First-principles data

[HSE] Ba24W7SeO48 (Fm-3m): cell volume V (Z = 4) = 5456 Å³, volume per atom = 17.05 Å³
[PET-OMat-S (machine-learned potential)] Ti2CN (P4/mmm): unit-cell volume = 39.52 Å³, number of atoms in the cell = 4
[r2SCAN+U+rVV10] Tl4Cu11Sn3O18 (C2/m): unit-cell volume (Z = 2) = 1041 Å³
[GGA-PBEsol] ordered Mg0.5Hg0.5S (Cm): cell volume (8 atoms) = 173.5 Å³
[GGA-PBE] PtAu (P4/mmm): volume of the conventional unit cell (Z = 1) = 33.56 Å³
[r²SCAN] Ir4CuGa3 (I4/mmm): unit-cell volume = 216.6 Å³, number of atoms in the cell = 16, volume per atom = 13.54 Å³
[r²SCAN] Ba3NbO6 (P1): conventional cell volume (10 atoms) = 175.0 Å³
[GGA-PBEsol] MgLa2HfO6 (R-3): cell volume V (hexagonal axes, Z = 3) = 384.6 Å³
[r2SCAN+D3(BJ)-ATM] Li2TiCl6 (R-3): unit cell volume (hexagonal axes, 27 atoms) = 570.0 Å³
[GGA-PBEsol] GaAlAsSb (R3m): volume of the unit cell (hexagonal axes) = 618.5 Å³, number of formula units Z = 6
[mBEEF] ordered AlP0.5As0.5 (Pmc21): unit cell volume = 172.5 Å³, number of atoms in the cell = 8, volume per atom = 21.56 Å³
[r²SCAN] Ta3Co3GaSb2 (Imm2): unit cell volume = 299.2 Å³, number of atoms in the cell = 18